We ran r²SCAN on Ca2AlZr3N4 [P63/mmc] (remark: the magnetic order is undecided) and found that its magnetic moment is 0.43 μB per formula unit. We ran PBEsol+SOC on Mn₂GeAl [No. 123] (remark: other calculations of this phase find no net moment) and found that its magnetic moment is 2.54 μB per formula unit. We ran r²SCAN on NbV₆W₂ [No. 164] and found that its magnetic moment is 0.00 μB per formula unit. We ran r²SCAN on WIrB₄ [No. 51] and found that its magnetic moment is 0.00 μB per formula unit.